Computed values

- WSi in P213: DFT (PBEsol) unit cell volume (Z = 4) 113.8 Å³
- Ca3Mo2O7 in Cmc21: r2SCAN+U volume of the conventional unit cell (48 atoms) 609.1 Å³, volume per atom 12.69 Å³
- Au4NbMg3 in P4/mmm: MS-PBEl unit cell volume (8 atoms) 138.6 Å³, volume per atom 17.32 Å³
- Ge2Si in Fm-3m: rev-vdW-DF2 cell volume (Z = 4) 249.0 Å³
- Si2GeO6 in C2: MACE-MPA-0 (machine-learned potential) volume of the unit cell 244.8 Å³, number of formula units Z 2
- SnZnAg2TeSe3 in Cm: r2SCAN+rVV10 cell volume 435.0 Å³, number of formula units Z 2
- BiSr2TlO5 in Immm: SevenNet-l3i5 (machine-learned potential) unit cell volume 319.9 Å³, number of atoms in the cell 18
- PtRuS4 in Cmmm: DFT (PBE) volume of the unit cell 221.9 Å³, number of formula units Z 2
- ZnSn4S5 in I4/mmm: DFT (PBEsol) unit cell volume 460.7 Å³, number of formula units Z 2
- Eu2C6SF in P3m1: DFT (r2SCAN) unit-cell volume 135.4 Å³, number of formula units Z 1
- InGaAlP3 in Cmc21: PET-MAD-S 1.6 (machine-learned potential) cell volume (24 atoms) 529.7 Å³, volume per atom 22.07 Å³
- GaIn3Pt4Ba2 in P-4m2: DFT (PBEsol) volume of the unit cell 231.7 Å³, number of formula units Z 1
- LuOI in Cmcm: r2SCAN+D4 unit cell volume (Z = 4) 325.4 Å³
- MnFePtNi9 in Amm2: PET-OMat-S (machine-learned potential) cell volume V 275.7 Å³, number of atoms in the cell 24
- GaCsO2 in I-42d: DFT (r2SCAN) unit-cell volume (Z = 4) 285.3 Å³
- C17H38N4O3 in P1: r2SCAN+rVV10 unit cell volume (Z = 1) 483.0 Å³